First-principles data

Within r2SCAN meta-GGA, rhombohedral Mg2BiSbO6 (space group R-3) is found to have a strong optical absorption onset E_onset at 10 μm⁻¹ of 3.632 eV, a 589 nm reflectivity of 13.71 %, an index of refraction n for 589 nm light of 2.176, a k at 589 nm of 0.000, an index of refraction n for 193 nm light of 1.833 and a k at 193 nm of 1.180.

rhombohedral InSiTe (space group R-3m) was studied in r2SCAN+rVV10, where its shortest Si–Si distance equals 2.47 Å, its In–Si nearest-neighbor distance equals 2.58 Å and its In–Te nearest-neighbor distance equals 2.80 Å.